{"compound": "Ba2SrRuO5", "space_group": "Immm, #71", "method": "OFR2", "remark": "another spin order may be lower", "total spin moment [μB/formula unit]": 0.63}